{"formula": "Li8CuO4(O2)3", "sg": "P4/mmm", "xc": "GGA-PBE", "cell volume V [Å³]": 214.1, "number of formula units Z": 1, "volume per atom [Å³]": 11.27}
{"formula": "BaAg2GaGe", "sg": "I-4m2", "xc": "MS-PBEl", "cell volume V [Å³]": 238.1, "number of atoms in the cell": 10}
{"formula": "PbNaO2", "sg": "P4/mmm", "xc": "SevenNet-0 (machine-learned potential)", "cell volume V (4 atoms) [Å³]": 56.70}
{"formula": "CaWF6", "sg": "P312", "xc": "GGA-PBEsol", "cell volume V [Å³]": 122.1, "number of atoms in the cell": 8}
{"formula": "Mn(SeO3)(SeO4)", "sg": "P-3", "xc": "r2SCAN+U+rVV10", "cell volume V [Å³]": 255.6, "number of atoms in the cell": 20}
{"formula": "YAuO2", "sg": "P63/mmc", "xc": "GGA-PBEsol", "cell volume V [Å³]": 129.3, "number of atoms in the cell": 8}
{"formula": "Mg2ZnAl", "sg": "Pm", "xc": "MACE-MPA-0 (machine-learned potential)", "cell volume V [Å³]": 76.33, "number of formula units Z": 1}
{"formula": "CdHg2ZnTe4", "sg": "P-4m2", "xc": "r2SCAN+rVV10+SOC", "cell volume V [Å³]": 262.1, "number of formula units Z": 1}
{"formula": "Ti3Nb3W2Al4", "sg": "I4/mmm", "xc": "r2SCAN-L", "cell volume V (Z = 2) [Å³]": 393.4}
{"formula": "Sr2Mg2Mn2Ge3", "sg": "I4mm", "xc": "r2SCAN meta-GGA", "cell volume V (Z = 2) [Å³]": 418.9, "volume per atom [Å³]": 23.27}
{"formula": "KYS2", "sg": "R-3m", "xc": "DFT-LDA", "cell volume V (hexagonal axes, Z = 3) [Å³]": 288.0}
{"formula": "LiPt2Sn", "sg": "Fm-3m", "xc": "r2SCAN meta-GGA", "cell volume V (16 atoms) [Å³]": 249.9}
{"formula": "Sr2CaAl", "sg": "P4mm", "xc": "HSE06 hybrid DFT", "cell volume V (Z = 1) [Å³]": 160.7}
{"formula": "α-LiAlO2", "sg": "R-3m", "xc": "SevenNet-0 (machine-learned potential)", "cell volume V (hexagonal axes) [Å³]": 99.72, "number of formula units Z": 3}
{"formula": "ZnGa(CN2)N", "sg": "P2221", "xc": "r2SCAN+rVV10", "cell volume V (12 atoms) [Å³]": 146.6, "volume per atom [Å³]": 12.22}
{"formula": "La4PS7", "sg": "P-4m2", "xc": "SevenNet-0 (machine-learned potential)", "cell volume V [Å³]": 270.4, "number of atoms in the cell": 12}
{"formula": "cubic Ag3PO4", "xc": "AM05", "cell volume V [Å³]": 216.3, "number of formula units Z": 2}
{"formula": "Rh2AgGe", "sg": "Pm-3m", "xc": "BLYP", "cell volume V (Z = 4) [Å³]": 257.4}
{"formula": "L10 PdHg", "xc": "r2SCAN meta-GGA", "cell volume V [Å³]": 35.31, "number of formula units Z": 1}
{"formula": "Ga2SiO5", "sg": "P21/m", "xc": "r2SCAN meta-GGA", "cell volume V [Å³]": 337.0, "number of formula units Z": 4, "volume per atom [Å³]": 10.53}
{"formula": "CdSc4Zr", "sg": "P4/mmm", "xc": "r2SCAN meta-GGA", "cell volume V (Z = 1) [Å³]": 141.4, "volume per atom [Å³]": 23.57}
{"formula": "Ba2PtZnN", "sg": "P4/mmm", "xc": "DFT-LDA", "cell volume V [Å³]": 120.3, "number of formula units Z": 1}
{"formula": "Sc2ZrZn6", "sg": "P6/mmm", "xc": "MACE-MPA-0 (machine-learned potential)", "cell volume V [Å³]": 156.5, "number of atoms in the cell": 9, "volume per atom [Å³]": 17.39}
{"formula": "ScAuO2", "sg": "P63/mmc", "xc": "GGA-PBEsol", "cell volume V [Å³]": 108.4, "number of formula units Z": 2, "volume per atom [Å³]": 13.55}
{"formula": "RbScGeBr2Cl4", "sg": "C2", "xc": "vdW-DF-cx", "cell volume V (18 atoms) [Å³]": 569.5}
{"formula": "Ga4AlSb4As", "sg": "Imm2", "xc": "DFT-LDA", "cell volume V [Å³]": 542.4, "number of formula units Z": 2, "volume per atom [Å³]": 27.12}
{"formula": "MgAg5P", "sg": "P4/mmm", "xc": "GGA-PBEsol", "cell volume V (7 atoms) [Å³]": 121.8}
{"formula": "Ag2O", "sg": "P42/mnm", "xc": "SevenNet-l3i5 (machine-learned potential)", "cell volume V [Å³]": 98.97, "number of formula units Z": 2}
{"formula": "BiGaSO6", "sg": "P312", "xc": "r2SCAN+D3(BJ)", "cell volume V (9 atoms) [Å³]": 100.6, "volume per atom [Å³]": 11.17}
{"formula": "K2MgSnTe4", "sg": "I-42m", "xc": "HSE06 hybrid DFT", "cell volume V (Z = 2) [Å³]": 560.6, "volume per atom [Å³]": 35.04}
{"formula": "Ba2CaPbS4", "sg": "P2/m", "xc": "r2SCAN meta-GGA", "cell volume V (8 atoms) [Å³]": 231.1, "volume per atom [Å³]": 28.88}
{"formula": "Ti2VO4", "sg": "P1", "xc": "r2SCAN+U", "cell volume V [Å³]": 223.9, "number of formula units Z": 3}